Simulation summary

monoclinic GaSbO3 in Cc; r2SCAN; ⟨V_Bader⟩(Ga): 9.1 Å³; ⟨V_Bader⟩(Sb): 20.4 Å³; ⟨V_Bader⟩(O): 14.9 Å³
orthorhombic AuTa5 in Cmmm; r2SCAN; small-sphere absorption in water over the 400–700 nm range: 14 μm²/μm³; small-sphere absorption in water over the 700–1350 nm range: 4.0 μm²/μm³
hexagonal PtSrAs in P-6m2; r2SCAN; imaginary part of the interband dielectric function at 0.5 eV: 0.08; imaginary part of the interband dielectric function at 0.75 eV: 0.26; imaginary part of the interband dielectric function at 1 eV: 0.41; imaginary part of the interband dielectric function at 1.25 eV: 14; imaginary part of the interband dielectric function at 1.5 eV: 28; imaginary part of the interband dielectric function at 2 eV: 5.3
TaNb2 in I4/mmm; r2SCAN; intraband plasma frequency: 8.09 eV; Fermi-surface rms average of vF: 5.91 ×10⁵ m/s; λ × ρ0: 4.70 ×10⁻¹⁶ Ω m²; minimum plasma energy ħω_p: 7.45 eV; largest principal value of ωp: 8.39 eV; electrical resistivity times electron mean free path (ρ·λ) for transport along the best axis: 4.34 ×10⁻¹⁶ Ω m²
orthorhombic HfGdKO4 in Cmcm; r2SCAN; largest local moment: 6.83 μ_B; μ_0M_s: 0.00 T; min(E_non-FM) − EFM: -3 meV per magnetic atom
AgAlO2 in P63/mmc, at 600 K; r2SCAN; frequency at 50% cumulative lattice thermal conductivity: 137 cm⁻¹; frequency at 90% cumulative lattice thermal conductivity: 413 cm⁻¹
Fr2TiS3 in Cmcm; r2SCAN+rVV10; hole effective mass along c: 0.35 m0; effective hole mass parallel to b: 9.5 m0
Sr2CoTeO6 in P21/c; r2SCAN+U; me*: 0.44 m0
monoclinic CrNaGeSe3 in P2_1/m; r2SCAN+rVV10; Curie point temperature: 71 K; magnetic transition temperature from mean-field theory (MFT): 181 K; asymptotic Curie temperature: 181 K; width of the magnon spectrum: 49 meV
orthorhombic RuNiCrMo in Pmmm; r2SCAN; lightness (L*): 85; color coordinate a*: 1; CIE b*: 0.00; chroma C*: 1
Zr2HfS4Se2 in Cm; HSE06+D3(BJ); calculated direct band gap: 1.689 eV
monoclinic ethanenitrile in P2_1/c; r2SCAN+rVV10; hull distance: 232 meV per atom; cohesive energy per atom: 4.55 eV/atom; density: 1.19 g cm⁻³
monoclinic AgGeSiP3 in Cm, germanium-site antimony, defect formation energy minimized over growth conditions; r2SCAN with HSE06 band edges; E_form (EF at midgap): 1.45 eV
orthorhombic BiRa2F8 in Imm2; r2SCAN; Ra-site Vzz: -8.52 ×10²¹ V/m²; Ra-site field-gradient asymmetry parameter: 0.82; Bi-site Vzz: -15.6 ×10²¹ V/m²; Bi-site field-gradient asymmetry parameter: 0.62; Bi quadrupolar coupling magnitude: 159 MHz; highest-frequency Bi NQR line: 25.6 MHz
triclinic C28H46Ni in P-1; r2SCAN+rVV10; μ_0M_s: 0.039 T
orthorhombic MnTaB in Pmma; r2SCAN; formation energy from the elements: -0.55 eV/atom